Calculated properties

* PrRhIn [P-62m]: r2SCAN elastic constant (C11) 130 GPa, elastic constant (C12) 74.9 GPa, elastic constant (C13) 81.9 GPa, elastic constant (C33) 125 GPa, elastic constant (C44) 44.5 GPa
* Ag2MgSnTe4 [I-42m]: r2SCAN+rVV10 elastic constant (C11) 51.8 GPa, elastic constant (C12) 38.8 GPa, elastic constant (C13) 37.6 GPa, elastic constant (C33) 53.6 GPa, elastic constant (C44) 17.1 GPa, elastic constant (C66) 18.0 GPa
* GdFe3(BO3)4 [R32]: r2SCAN+U elastic constant (C11) 337 GPa, elastic constant (C12) 188 GPa, elastic constant (C13) 111 GPa, elastic constant (C33) 214 GPa, elastic constant (C44) 50.3 GPa, elastic constant (C14) 28.6 GPa
* Ba3In2 [C2/c]: r2SCAN elastic constant (C46) 0.4 GPa
* Ce2Ge3O9 [P-1]: r2SCAN+U elastic constant (C24) -24.4 GPa, elastic constant (C25) 9.7 GPa, elastic constant (C26) 5.1 GPa, elastic constant (C34) -19.8 GPa, elastic constant (C35) -0.4 GPa, elastic constant (C36) -0.5 GPa
* C14 CeOs2 [P63/mmc]: r2SCAN elastic constant (C11) 278 GPa, elastic constant (C12) 230 GPa, elastic constant (C13) 177 GPa, elastic constant (C33) 253 GPa, elastic constant (C44) 21.0 GPa
* YScO3 [R-3]: r2SCAN elastic constant (C15) 15.3 GPa
* Sc2Pd3Pt3 [Pmmm]: r2SCAN elastic constant (C44) 101 GPa, elastic constant (C55) 99.0 GPa, elastic constant (C66) 106 GPa
* Ag2Mn3S6 [C2/m]: r2SCAN elastic constant (C44) 4.8 GPa, elastic constant (C55) 19.9 GPa, elastic constant (C66) 38.6 GPa, elastic constant (C15) -14.1 GPa, elastic constant (C25) -0.5 GPa, elastic constant (C35) -21.3 GPa
* LaCuAg [C2/m]: r2SCAN elastic constant (C11) 94.7 GPa, elastic constant (C12) 57.6 GPa, elastic constant (C13) 43.8 GPa, elastic constant (C22) 93.7 GPa, elastic constant (C23) 73.8 GPa, elastic constant (C33) 83.1 GPa
* C12H20N2O6 [P-1]: r2SCAN+rVV10 elastic constant (C24) 8.1 GPa, elastic constant (C25) 9.9 GPa, elastic constant (C26) 7.7 GPa, elastic constant (C34) 5.5 GPa, elastic constant (C35) -2.3 GPa, elastic constant (C36) 4.1 GPa
* Ag2HfTeO6 [R3]: r2SCAN (remark: elastically unstable) elastic constant (C11) 196 GPa, elastic constant (C12) 125 GPa, elastic constant (C13) 65.0 GPa, elastic constant (C33) 93.4 GPa, elastic constant (C44) -3.0 GPa, elastic constant (C14) 2.9 GPa
* Y2NiTiO6 [P21/c]: r2SCAN+U elastic constant (C46) 1.9 GPa
* RuRh3Al4 [Pmmm]: r2SCAN elastic constant (C11) 387 GPa, elastic constant (C12) 132 GPa, elastic constant (C13) 131 GPa, elastic constant (C22) 388 GPa, elastic constant (C23) 135 GPa, elastic constant (C33) 386 GPa
* LiGaO2 [Pna21]: r2SCAN elastic constant (C11) 181 GPa, elastic constant (C12) 73.1 GPa, elastic constant (C13) 56.5 GPa, elastic constant (C22) 148 GPa, elastic constant (C23) 55.4 GPa, elastic constant (C33) 163 GPa
* CaVO3 [P-1]: r2SCAN+U elastic constant (C11) 237 GPa, elastic constant (C12) 127 GPa, elastic constant (C13) 85.5 GPa, elastic constant (C22) 224 GPa, elastic constant (C23) 77.2 GPa, elastic constant (C33) 206 GPa